| Crystal | Space group | Theory | Result |
|---|---|---|---|
| Li3NpS3 | R-3 | r2SCAN shifted to the HSE06 gap | refractive index in the long-wavelength limit 2.18; high-frequency dielectric constant 4.77; n at 589 nm 2.34; static electronic birefringence 0.088; Δn(589 nm) 0.192; photon energy at which the direct absorption coefficient reaches 1 μm⁻¹ 2.62 eV |
| C8H11N5O3 | P-1 | r2SCAN+rVV10 shifted to the HSE06 gap | refractive index in the long-wavelength limit 1.74; high-frequency dielectric constant 3.03; n at 589 nm 1.78; static electronic birefringence 0.419; Δn(589 nm) 0.473; Abbe value 25 |
| TlRa2Cu2CmO7 | Pmm2 | r2SCAN shifted to the HSE06 gap | refractive index in the long-wavelength limit 2.33; high-frequency dielectric constant 5.43; n at 589 nm 2.58; static electronic birefringence 0.269; Δn(589 nm) 0.494; photon energy at which the direct absorption coefficient reaches 1 μm⁻¹ 2.23 eV |
| RbNaRuO4 | P2_1/m | r2SCAN shifted to the HSE06 gap | refractive index in the long-wavelength limit 1.84; high-frequency dielectric constant 3.38; n at 589 nm 1.92; static electronic birefringence 0.090; Δn(589 nm) 0.101; photon energy at which the direct absorption coefficient reaches 1 μm⁻¹ 2.69 eV |
| TlAg2GaF6 | R-3 | r2SCAN shifted to the HSE06 gap | refractive index in the long-wavelength limit 1.72; high-frequency dielectric constant 2.97; n at 589 nm 1.76; static electronic birefringence 0.030; Δn(589 nm) 0.039; Abbe value 29 |
| C4H6N2O4 | P-1 | r2SCAN+rVV10 shifted to the HSE06 gap | refractive index in the long-wavelength limit 1.64; high-frequency dielectric constant 2.69; n at 589 nm 1.66; static electronic birefringence 0.352; Δn(589 nm) 0.375; Abbe value 43 |
| Ag2ThBr8 | C2/m | r2SCAN+rVV10 shifted to the HSE06 gap | refractive index in the long-wavelength limit 2.00; high-frequency dielectric constant 3.98; n at 589 nm 2.11; static electronic birefringence 0.347; Δn(589 nm) 0.498; photon energy at which the direct absorption coefficient reaches 1 μm⁻¹ 2.72 eV |
| Cs3Rb2NpO6 | C2/m | r2SCAN shifted to the HSE06 gap + spin-orbit coupling | refractive index in the long-wavelength limit 1.83; high-frequency dielectric constant 3.36; n at 589 nm 1.88; static electronic birefringence 0.030; Δn(589 nm) 0.035; Abbe value 23 |
| GeIrSe | P21/c | r2SCAN shifted to the HSE06 gap | refractive index in the long-wavelength limit 3.85; high-frequency dielectric constant 14.8; n at 589 nm 4.83; static electronic birefringence 0.324; Δn(589 nm) 0.717; photon energy at which the direct absorption coefficient reaches 1 μm⁻¹ 1.66 eV |
| MgTeCl6 | C2/m | r2SCAN shifted to the HSE06 gap + spin-orbit coupling | refractive index in the long-wavelength limit 2.14; high-frequency dielectric constant 4.60; n at 589 nm 2.28; static electronic birefringence 0.096; Δn(589 nm) 0.105; Abbe value 10 |
| LaTiSe3 | Pnma | r2SCAN shifted to the HSE06 gap | refractive index in the long-wavelength limit 3.22; high-frequency dielectric constant 10.4; n at 589 nm 3.59; static electronic birefringence 0.099; Δn(589 nm) 0.482; photon energy at which the direct absorption coefficient reaches 1 μm⁻¹ 1.14 eV |
| CdCo2F6 | P-31m | r2SCAN+U shifted to the HSE06 gap | refractive index in the long-wavelength limit 1.55; high-frequency dielectric constant 2.40; n at 589 nm 1.56; static electronic birefringence 0.030; Δn(589 nm) 0.032; Abbe value 59 |
| TlCoAsCl6 | P312 | r2SCAN+U+rVV10 shifted to the HSE06 gap | refractive index in the long-wavelength limit 2.03; high-frequency dielectric constant 4.12; n at 589 nm 2.11; static electronic birefringence 0.004; Δn(589 nm) 0.007; Abbe value 17 |